Calculated properties

compound	space group	functional	result
Ba5Ge4	C2/m, #12	r2SCAN meta-GGA	free-carrier plasma frequency 0.90 eV; √⟨v_F²⟩ 2.41 ×10⁵ m/s; ρ0λ product 166 ×10⁻¹⁶ Ω m²; minimum plasma frequency 0.68 eV; ħω_p (max) 1.02 eV; ρλ product along the best axis 132 ×10⁻¹⁶ Ω m²
CaAu3Ge	P4/nmm	r2SCAN meta-GGA	free-carrier plasma frequency 4.87 eV; √⟨v_F²⟩ 6.72 ×10⁵ m/s; ρ0λ product 15.1 ×10⁻¹⁶ Ω m²; minimum plasma frequency 4.70 eV; ħω_p (max) 5.18 eV; ρλ product along the best axis 12.6 ×10⁻¹⁶ Ω m²
Pd2GeSi	P21/m	r2SCAN meta-GGA	free-carrier plasma frequency 5.23 eV; √⟨v_F²⟩ 8.07 ×10⁵ m/s; ρ0λ product 14.9 ×10⁻¹⁶ Ω m²; minimum plasma frequency 4.75 eV; ħω_p (max) 5.68 eV; ρλ product along the best axis 12.3 ×10⁻¹⁶ Ω m²
GaZnCu14	Amm2, #38	r2SCAN meta-GGA	free-carrier plasma frequency 7.32 eV; √⟨v_F²⟩ 8.95 ×10⁵ m/s; ρ0λ product 8.73 ×10⁻¹⁶ Ω m²; minimum plasma frequency 7.13 eV; ħω_p (max) 7.43 eV; ρλ product along the best axis 8.51 ×10⁻¹⁶ Ω m²
Zn5Ag2Pd	I4/mmm, #139	r2SCAN meta-GGA	free-carrier plasma frequency 8.08 eV; √⟨v_F²⟩ 11.8 ×10⁵ m/s; ρ0λ product 9.24 ×10⁻¹⁶ Ω m²; minimum plasma frequency 7.37 eV; ħω_p (max) 8.41 eV; ρλ product along the best axis 8.73 ×10⁻¹⁶ Ω m²
Ta2CrHg2Se6	C2/m, #12	r²SCAN+rVV10	free-carrier plasma frequency 1.99 eV; √⟨v_F²⟩ 4.22 ×10⁵ m/s; ρ0λ product 54.6 ×10⁻¹⁶ Ω m²; minimum plasma frequency 0.64 eV; ħω_p (max) 2.41 eV; ρλ product along the best axis 37.9 ×10⁻¹⁶ Ω m²
LuAgSi	P-62m	r2SCAN meta-GGA	free-carrier plasma frequency 1.56 eV; √⟨v_F²⟩ 3.73 ×10⁵ m/s; ρ0λ product 80.1 ×10⁻¹⁶ Ω m²; minimum plasma frequency 1.25 eV; ħω_p (max) 2.03 eV; ρλ product along the best axis 54.3 ×10⁻¹⁶ Ω m²
AlIr5Zr2	Pbam, #55	r2SCAN meta-GGA	free-carrier plasma frequency 2.80 eV; √⟨v_F²⟩ 2.90 ×10⁵ m/s; ρ0λ product 22.0 ×10⁻¹⁶ Ω m²; minimum plasma frequency 2.45 eV; ħω_p (max) 3.04 eV; ρλ product along the best axis 17.8 ×10⁻¹⁶ Ω m²
Np3NaRb4S8	R-3m, #166	r²SCAN+rVV10	free-carrier plasma frequency 0.45 eV; √⟨v_F²⟩ 0.95 ×10⁵ m/s; ρ0λ product 261 ×10⁻¹⁶ Ω m²; minimum plasma frequency 0.08 eV; ħω_p (max) 0.55 eV; ρλ product along the best axis 179 ×10⁻¹⁶ Ω m²
Y3Se2S2	C2/m, #12	r²SCAN+rVV10	free-carrier plasma frequency 3.22 eV; √⟨v_F²⟩ 6.40 ×10⁵ m/s; ρ0λ product 31.1 ×10⁻¹⁶ Ω m²; minimum plasma frequency 2.63 eV; ħω_p (max) 3.97 eV; ρλ product along the best axis 21.1 ×10⁻¹⁶ Ω m²
Zn6AuPt	R-3m, #166	r2SCAN meta-GGA	free-carrier plasma frequency 8.48 eV; √⟨v_F²⟩ 13.6 ×10⁵ m/s; ρ0λ product 9.40 ×10⁻¹⁶ Ω m²; minimum plasma frequency 8.22 eV; ħω_p (max) 8.61 eV; ρλ product along the best axis 9.07 ×10⁻¹⁶ Ω m²
Hf4C2BiTe	P-6m2	r2SCAN meta-GGA	free-carrier plasma frequency 4.46 eV; √⟨v_F²⟩ 6.75 ×10⁵ m/s; ρ0λ product 17.0 ×10⁻¹⁶ Ω m²; minimum plasma frequency 2.88 eV; ħω_p (max) 5.06 eV; ρλ product along the best axis 12.9 ×10⁻¹⁶ Ω m²
Al5Ir2Ba	Immm, #71	r2SCAN meta-GGA	free-carrier plasma frequency 4.18 eV; √⟨v_F²⟩ 5.97 ×10⁵ m/s; ρ0λ product 17.7 ×10⁻¹⁶ Ω m²; minimum plasma frequency 2.98 eV; ħω_p (max) 5.31 eV; ρλ product along the best axis 10.9 ×10⁻¹⁶ Ω m²
YCa4S5	I4/mmm, #139	r2SCAN meta-GGA	free-carrier plasma frequency 2.73 eV; √⟨v_F²⟩ 6.48 ×10⁵ m/s; ρ0λ product 45.7 ×10⁻¹⁶ Ω m²; minimum plasma frequency 0.90 eV; ħω_p (max) 3.28 eV; ρλ product along the best axis 32.1 ×10⁻¹⁶ Ω m²
Al10Mg2La	Fmmm, #69	r2SCAN meta-GGA	free-carrier plasma frequency 5.97 eV; √⟨v_F²⟩ 7.57 ×10⁵ m/s; ρ0λ product 11.2 ×10⁻¹⁶ Ω m²; minimum plasma frequency 5.46 eV; ħω_p (max) 6.32 eV; ρλ product along the best axis 10.2 ×10⁻¹⁶ Ω m²
AuCu3-type Sn3U	-	r2SCAN meta-GGA	free-carrier plasma frequency 5.54 eV; √⟨v_F²⟩ 6.44 ×10⁵ m/s; ρ0λ product 11.4 ×10⁻¹⁶ Ω m²
Zn2Co2La2C	C2/m, #12	r2SCAN meta-GGA	free-carrier plasma frequency 2.13 eV; √⟨v_F²⟩ 2.51 ×10⁵ m/s; ρ0λ product 29.1 ×10⁻¹⁶ Ω m²; minimum plasma frequency 1.63 eV; ħω_p (max) 2.78 eV; ρλ product along the best axis 18.1 ×10⁻¹⁶ Ω m²
GaTa4GeC2	P-6m2, #187	r2SCAN meta-GGA	free-carrier plasma frequency 4.56 eV; √⟨v_F²⟩ 5.90 ×10⁵ m/s; ρ0λ product 14.9 ×10⁻¹⁶ Ω m²; minimum plasma frequency 2.83 eV; ħω_p (max) 5.22 eV; ρλ product along the best axis 11.5 ×10⁻¹⁶ Ω m²
Sn5Ga2Ba5	C2/m, #12	r2SCAN meta-GGA	free-carrier plasma frequency 2.48 eV; √⟨v_F²⟩ 4.90 ×10⁵ m/s; ρ0λ product 41.3 ×10⁻¹⁶ Ω m²; minimum plasma frequency 1.25 eV; ħω_p (max) 3.88 eV; ρλ product along the best axis 18.4 ×10⁻¹⁶ Ω m²
Ti3GeO	Cmcm, #63	r2SCAN meta-GGA	free-carrier plasma frequency 2.88 eV; √⟨v_F²⟩ 3.02 ×10⁵ m/s; ρ0λ product 19.8 ×10⁻¹⁶ Ω m²; minimum plasma frequency 2.19 eV; ħω_p (max) 3.26 eV; ρλ product along the best axis 15.6 ×10⁻¹⁶ Ω m²
ScGeO	P4/nmm	r2SCAN meta-GGA	free-carrier plasma frequency 6.60 eV; √⟨v_F²⟩ 12.1 ×10⁵ m/s; ρ0λ product 14.4 ×10⁻¹⁶ Ω m²; minimum plasma frequency 0.98 eV; ħω_p (max) 8.06 eV; ρλ product along the best axis 9.68 ×10⁻¹⁶ Ω m²
ZnMgLaCa	P4mm, #99	r2SCAN meta-GGA	free-carrier plasma frequency 3.24 eV; √⟨v_F²⟩ 3.56 ×10⁵ m/s; ρ0λ product 18.5 ×10⁻¹⁶ Ω m²; minimum plasma frequency 2.90 eV; ħω_p (max) 3.40 eV; ρλ product along the best axis 16.5 ×10⁻¹⁶ Ω m²
Ca2Ga3Al2	C2/m	r2SCAN meta-GGA	free-carrier plasma frequency 4.50 eV; √⟨v_F²⟩ 7.50 ×10⁵ m/s; ρ0λ product 19.3 ×10⁻¹⁶ Ω m²; minimum plasma frequency 3.02 eV; ħω_p (max) 5.60 eV; ρλ product along the best axis 13.3 ×10⁻¹⁶ Ω m²
Pt5PdV4	P4/mmm, #123	r2SCAN meta-GGA	free-carrier plasma frequency 4.26 eV; √⟨v_F²⟩ 3.73 ×10⁵ m/s; ρ0λ product 11.2 ×10⁻¹⁶ Ω m²; minimum plasma frequency 2.47 eV; ħω_p (max) 4.91 eV; ρλ product along the best axis 8.62 ×10⁻¹⁶ Ω m²
Ag3PtY2	Pmm2, #25	r2SCAN meta-GGA	free-carrier plasma frequency 4.51 eV; √⟨v_F²⟩ 5.28 ×10⁵ m/s; ρ0λ product 13.8 ×10⁻¹⁶ Ω m²; minimum plasma frequency 3.47 eV; ħω_p (max) 5.39 eV; ρλ product along the best axis 10.2 ×10⁻¹⁶ Ω m²
Pt5Sc2Si3	Cmc21, #36	r2SCAN meta-GGA	free-carrier plasma frequency 3.17 eV; √⟨v_F²⟩ 4.04 ×10⁵ m/s; ρ0λ product 20.6 ×10⁻¹⁶ Ω m²; minimum plasma frequency 1.76 eV; ħω_p (max) 4.33 eV; ρλ product along the best axis 10.9 ×10⁻¹⁶ Ω m²
Zn4Rh5W	P4/mmm, #123	r2SCAN meta-GGA	free-carrier plasma frequency 6.02 eV; √⟨v_F²⟩ 6.03 ×10⁵ m/s; ρ0λ product 8.57 ×10⁻¹⁶ Ω m²; minimum plasma frequency 4.58 eV; ħω_p (max) 6.63 eV; ρλ product along the best axis 7.08 ×10⁻¹⁶ Ω m²
In2FeLa	Cmcm, #63	r2SCAN meta-GGA	free-carrier plasma frequency 2.10 eV; √⟨v_F²⟩ 2.89 ×10⁵ m/s; ρ0λ product 35.3 ×10⁻¹⁶ Ω m²; minimum plasma frequency 1.31 eV; ħω_p (max) 2.57 eV; ρλ product along the best axis 25.1 ×10⁻¹⁶ Ω m²
IrRu4Hf5	P4/mmm, #123	r2SCAN meta-GGA	free-carrier plasma frequency 3.95 eV; √⟨v_F²⟩ 5.74 ×10⁵ m/s; ρ0λ product 19.7 ×10⁻¹⁶ Ω m²; minimum plasma frequency 3.30 eV; ħω_p (max) 4.24 eV; ρλ product along the best axis 17.1 ×10⁻¹⁶ Ω m²
AlGa4La	Cmcm, #63	r2SCAN meta-GGA	free-carrier plasma frequency 5.26 eV; √⟨v_F²⟩ 7.48 ×10⁵ m/s; ρ0λ product 14.3 ×10⁻¹⁶ Ω m²; minimum plasma frequency 4.99 eV; ħω_p (max) 5.74 eV; ρλ product along the best axis 12.4 ×10⁻¹⁶ Ω m²
CaCu4In8	I4/mmm	r2SCAN meta-GGA	free-carrier plasma frequency 4.95 eV; √⟨v_F²⟩ 7.85 ×10⁵ m/s; ρ0λ product 17.2 ×10⁻¹⁶ Ω m²; minimum plasma frequency 4.92 eV; ħω_p (max) 5.02 eV; ρλ product along the best axis 16.6 ×10⁻¹⁶ Ω m²
Mg2PdAg	P4/mmm	r2SCAN meta-GGA	free-carrier plasma frequency 8.01 eV; √⟨v_F²⟩ 11.4 ×10⁵ m/s; ρ0λ product 8.93 ×10⁻¹⁶ Ω m²; minimum plasma frequency 8.00 eV; ħω_p (max) 8.03 eV; ρλ product along the best axis 8.74 ×10⁻¹⁶ Ω m²